According to DFT (r2SCAN), CuSrN (Pnma, orthorhombic) has an energy above hull of 0.0 meV/atom, a cohesive energy of 4.04 eV/atom and a density of 5.15 g/cm³.
At the DFT (r2SCAN) level, GaV3Ta2 (R-3m, rhombohedral) shows a width of hyperbolic range of 0.00 eV and a mean interband ε2 from 800 to 2500 nm of 53.